Calculated properties

| Crystal | Symmetry | Theory | Formation enthalpy [eV/atom] | expt. |
|---|---|---|---|---|
| frohbergite (iron ditelluride) | - | DFT (PBE) | -0.17 | formation enthalpy -17.2 kcal/mol (298 K) |
| GaSiBO₅ | Cmcm | DFT (r2SCAN) | -2.40 | - |
| AcVO3 | Imma | r²SCAN+U | -3.26 | - |
| Zr₃RuGa₃Ge₂ | P6̄2m | DFT (r2SCAN) | -0.64 | - |